DFT results

Al0.125Ga0.875As/GaAs0.625P0.375 on Al0.125Ga0.875As(001) by HSE06 with spin–orbit coupling -> E_c(second layer) - E_c(first layer) 0.135 eV, E_v(first layer) - E_v(second layer) 0.029 eV, calculated band gap E_g of the first layer 1.436 eV, calculated band gap E_g of the second layer 1.600 eV